Computed values

Li4SeO5 (space group C2/c), C on O's site, site 8f at 0.09 0.18 0.93 by r2SCAN with HSE06 band edges (remark: further charges may be stable) → 300 K emission peak width (FWHM) for capture of a VBM hole by the 0 charge state 0.85 eV
Ho2Si4CN6 (space group P21/c), Ho vacancy, site 4e at 0.17 0.07 0.91 by r2SCAN with HSE06 band edges → PL FWHM (300 K, electron capture, initial charge -2) 0.57 eV
orthorhombic Al$_{4}$CO$_{4}$ (space group Cmc2$_{1}$), $\mathrm{O_{C}}$ center by r2SCAN with HSE06 band edges → 300 K emission peak width (FWHM) for capture of a VBM hole by the +1 charge state 0.86 eV
wurtzite BeO (space group P6$_{3}$mc), $\mathrm{S_{O}}$ center by r2SCAN with HSE06 band edges (remark: further charges may be stable) → PL FWHM (300 K, electron capture, initial charge +1) 0.91 eV
Sr2CaMoO6 (space group P21/c), O vacancy, site 4e at 0.36 0.23 0.05 by r2SCAN with HSE06 band edges (remark: further charges may be stable) → 300 K emission peak width (FWHM) for capture of a VBM hole by the +1 charge state 0.63 eV
Sr2Zn2O2SeS (space group P3m1), Zn vacancy, site 1c at 2/3 1/3 0.26 by r2SCAN with HSE06 band edges → PL FWHM (300 K, electron capture, initial charge -1) 0.44 eV
defect chalcopyrite Ga$_{2}$ZnTe$_{4}$, $\mathrm{Ga_{Zn}}$ center by r2SCAN+rVV10 with HSE06 band edges → 300 K emission peak width (FWHM) for capture of a VBM hole by the -1 charge state 0.32 eV
H-LaBO3 (space group P21/m), O vacancy, site 2e at 0.83 0.25 0.88 by r2SCAN with HSE06 band edges → 300 K emission peak width (FWHM) for capture of a VBM hole by the 0 charge state 0.84 eV
tetragonal Pr$_{2}$O$_{2}$Te (space group I4/mmm), $\mathrm{V_{O}}$ center by r2SCAN with HSE06 band edges (remark: further charges may be stable) → PL FWHM (300 K, electron capture, initial charge +2) 0.48 eV
orthorhombic Y$_{3}$O$_{4}$Br (space group Cmcm), $\mathrm{N_{O}}$ center, 8f site at (0, 0.27, 0.09) by r2SCAN with HSE06 band edges → PL FWHM (300 K, electron capture, initial charge 0) 0.59 eV
monoclinic ReNa$_{3}$Rb$_{2}$O$_{6}$ (space group C2/m), $\mathrm{Na_{i}}$ center by r2SCAN with HSE06 band edges (remark: further charges may be stable) → 300 K emission peak width (FWHM) for capture of a VBM hole by the 0 charge state 0.62 eV
rhombohedral GaInZnO$_{4}$ (space group R3m), $\mathrm{Cr_{Ga}}$ center by r2SCAN with HSE06 band edges → 300 K emission peak width (FWHM) for capture of a VBM hole by the 0 charge state 0.64 eV
orthorhombic PdCuSbS$_{3}$ (space group P2$_{1}$2$_{1}$2$_{1}$), $\mathrm{Te_{Sb}}$ center by r2SCAN with HSE06 band edges → 300 K emission peak width (FWHM) for capture of a VBM hole by the 0 charge state 0.28 eV
Ta2O3(TeO3)2 (space group P21/c), N on O's site, site 4e at 0.28 0.07 0.91 by r2SCAN with HSE06 band edges → PL FWHM (300 K, electron capture, initial charge 0) 0.72 eV